Hf2GeAs3 [P-4m2] by SevenNet-0 (machine-learned potential) -> lowest optical phonon at the zone centre (negative if imaginary) 49.33 cm⁻¹
AgZr4C3 [P6_3/mmc, no. 194] by r2SCAN meta-GGA -> absorption of a small sphere in water (400 to 700 nm) 16 μm²/μm³, absorption of a small sphere in water (700 to 1350 nm) 6.1 μm²/μm³
Ag2UO2F4 [C2/m] by HSE06 hybrid DFT -> calculated band gap 3.6 eV
Ba2NpVS6 [C2/m] by r2SCAN meta-GGA -> magnetic moment 0.4 μB/atom
FeCuAg2F7 [C2/c, no. 15] by HSE06 hybrid DFT -> calculated band gap 3.1 eV
PtCdPb2O6 [Cmmm, no. 65] by r2SCAN meta-GGA -> unscreened plasma energy of free electrons 1.66 eV, least unscreened plasma energy over polarisations 1.13 eV, sunlight absorbed by an opaque piece 76 %, daylight through a 10 nm film 65 %, width of hyperbolic range 0.14 eV, mean interband ε2 from 800 to 2500 nm 5.1
Dy2Se2S [Immm, no. 71] by r²SCAN+rVV10 -> volume 27 Å³/atom
W2CrRbO8 [P-3m1, no. 164] by r²SCAN+U -> distance to the next valence band of its spin 0.05 eV
SnNiBr6 [P-31c, no. 163] by r²SCAN+U+rVV10 -> sizes of spin moments (with spin-orbit coupling, Ni) 1.63 μB
β-SnSe, hole transport by r²SCAN+SOC (remark: The undoped crystal's own electrons and holes change the coefficient by 10 μV/K or more up to 10¹⁸ per cm³ at 600 K and up to 10¹⁹ at 900 K, and the second set's often at heavier doping and lower temperature too. Those values hang on the gap, and on giving electrons and holes the same relaxation time. r2SCAN usually makes a gap too narrow. HSE06 gives these bands a gap of 0.45 eV) -> Seebeck coefficient at 600 K (doping 1e+18 per cm³) 221 μV/K, Seebeck coefficient at 600 K (doping 1e+19 per cm³) 289 μV/K, Seebeck coefficient at 600 K (doping 1e+20 per cm³) 158 μV/K, Seebeck coefficient at 600 K (doping 1e+21 per cm³) 50 μV/K
Sn2Ru [I4/mcm, no. 140], +1% biaxial strain in the (110) plane by PET-OMAD-S (machine-learned potential) (remark: without LO-TO splitting) -> highest zone-center phonon 227 cm-1
Pd2Mg5Y [Immm, no. 71] by r2SCAN meta-GGA -> width of hyperbolic range 0.00 eV, mean interband ε2 from 800 to 2500 nm 42
Zn3Au2Pt [C2/c, no. 15] by r2SCAN meta-GGA -> resistivity times mean free path along worst axis 12.3 ×10⁻¹⁶ Ω m²
CoFeCrYC [Pmmm, no. 47], -4.5% biaxial strain in the (001) plane by r2SCAN meta-GGA -> calculated band gap 0.0 eV
RhSr4Br3 [P2/c, no. 13] by r²SCAN+rVV10 -> nearest neighbours (Sr–Rh) 2.84 Å, nearest neighbours (Sr–Br) 3.11 Å
C10H12FeN6O2PdS4 [P-1, no. 2] by r²SCAN+rVV10 -> mean on site force constant (S) 237 N/m
Ti4Nd3O12 [Pnma, no. 62] by r²SCAN+U -> mean Bader basin volume (Nd) 15.6 Å³, mean Bader basin volume (Ti) 7.1 Å³, mean Bader basin volume (O) 12.9 Å³
Sc3Hf4TiN8 [R-3m] by r2SCAN meta-GGA -> mean Bader basin volume (Sc) 8.7 Å³, mean Bader basin volume (Hf) 10.7 Å³, mean Bader basin volume (Ti) 8.9 Å³, mean Bader basin volume (N) 12.7 Å³
SnTa3C2 [P6_3/mmc, no. 194] by r2SCAN meta-GGA -> formation energy -0.5 eV/atom
orthorhombic Sb2Se3, fluorine replacing selenium, site 4c at 0.24 0.25 0.23, in the growth that favours it most by r²SCAN+rVV10 with HSE06 band edges (remark: The perfect crystal gains by a distortion that a defect or a carrier set off in another calculation, so it is probably unstable at 0 K, and these numbers are for the undistorted form) -> formation energy with Fermi level in mid gap 0.74 eV
MgTlKBr4 [P2_1/m, no. 11] by r²SCAN+rVV10 shifted to the HSE06 gap -> refractive index at long wavelengths 1.82, electronic permittivity 3.33, refractive index at 589 nm 1.87, birefringence at long wavelengths 0.034, birefringence at 589 nm 0.037, Abbe number 26
W3SnRb2O12 [C2, no. 5] by r2SCAN meta-GGA -> electron effective mass 3.80 m_e
C4Cl3CoO4Ge [R3], on the lattice of C4Cl3CoO4Si by rVV10 -> bulk modulus 12 GPa
Cs2HPO4·2H2O [P2_1/c, no. 14] by r²SCAN shifted to the HSE06 gap -> refractive index at long wavelengths 1.55, electronic permittivity 2.41, refractive index at 589 nm 1.56, birefringence at long wavelengths 0.015, birefringence at 589 nm 0.015, Abbe number 75